[r2SCAN meta-GGA] La3ScGe3 [Cc]: density = 5.96 g/cm³, energy above competing phases = 62 meV/atom, cohesive energy = 4.83 eV/atom, states at Fermi level = 0.39 per eV per atom
[r²SCAN+rVV10] SnGe2F6 [C2/c]: theoretical band gap = 3.85 eV
[HSE06 hybrid DFT] Cs2SnBr5Cl [I4mm]: theoretical band gap = 2.46 eV
[MACE-MPA-0 (machine-learned potential)] Fe5Co6In [Immm]: shear modulus (Hill average) = 94.09 GPa, Young's modulus (Hill average) = 242.9 GPa, Poisson's ratio (Hill average) = 0.291, longitudinal speed of sound in a polycrystal = 6.143 km/s, transverse speed of sound in a polycrystal = 3.337 km/s, elastic Debye temperature = 480.9 K
[r2SCAN meta-GGA] GdYbV2O8 [I-4m2]: field gradient Vzz (Gd) = 9.08 ×10²¹ V/m², field gradient's asymmetry (Gd) = 0.01, quadrupole coupling size (Gd) = 279 MHz, highest NQR line (Gd) = 139 MHz
[r2SCAN meta-GGA] GaZrF5 [P2_1/c]: elastic constant (C11) = 43.5 GPa, elastic constant (C12) = 25.1 GPa, elastic constant (C13) = 25.3 GPa, elastic constant (C22) = 115 GPa, elastic constant (C23) = 55.4 GPa, elastic constant (C33) = 126 GPa
[r²SCAN + spin-orbit coupling] BaAu2SnSeS3 [P1], electrons (remark: The undoped crystal's own electrons and holes change the coefficient by 10 μV/K or more up to 10¹⁸ per cm³ at 900 K, and the second set's often at heavier doping and lower temperature too. Those values hang on the gap, and on giving electrons and holes the same relaxation time. r2SCAN usually makes a gap too narrow. HSE06 gives these bands a gap of 1.42 eV): highest power factor over relaxation time (300 K) = 5.8 ×10¹⁰ W/(m K² s), highest power factor over relaxation time (600 K) = 11 ×10¹⁰ W/(m K² s), highest power factor over relaxation time (900 K) = 16 ×10¹⁰ W/(m K² s)
[DFT-LDA] MgAg2GeO4 [I-4], (100)-oriented surface, 10.0 Å film: surface ionization energy = 6.37 eV
[r2SCAN meta-GGA] MgAgAu2Al2 [P-3m1]: shear modulus = 37.3 GPa, Young's modulus = 100 GPa, Poisson ratio = 0.34, density = 9.55 g/cm³, hydrostatic bulk modulus = 101 GPa, universal anisotropy index = 0.72
[MN12-SX] NaBa4Ta3O12 [Im-3m]: theoretical band gap = 4.87 eV
[r2SCAN meta-GGA] ScZr2ZnN [P4/mmm]: electrons per atom (filled shells, Sc 3d) = 1.9, band centre from the Fermi level (filled shells, Sc 3d) = -2.03 eV, electrons per atom (filled shells, Zr 4d) = 3.1, band centre from the Fermi level (filled shells, Zr 4d) = -2.11 eV, electrons per atom (filled shells, Zn 3d) = 9.9, band centre from the Fermi level (filled shells, Zn 3d) = -6.94 eV
[r2SCAN meta-GGA] Na2PbMgO4 [P2/m]: nearest neighbours (Mg–O) = 2.13 Å, nearest neighbours (Pb–O) = 2.13 Å, nearest neighbours (Na–O) = 2.39 Å
[r2SCAN meta-GGA] Ba3Ga3N5 [C2/c], (001) surface, ending in half a plane of Ba over N: outer atoms move out from slab middle (Ba) = -0.21 Å
[r2SCAN meta-GGA] Eu2BN2Cl [R-3m]: colour CIELAB (L*) = 44, colour CIELAB (a*) = 7, colour CIELAB (b*) = 9, colour CIELAB (C*) = 11
[r2SCAN meta-GGA] Cu2MgSnSe4 [I-42m]: formation energy = -0.62 eV/atom
[r2SCAN meta-GGA] Be3CdZn3S7 [R3m]: formation energy = -0.98 eV/atom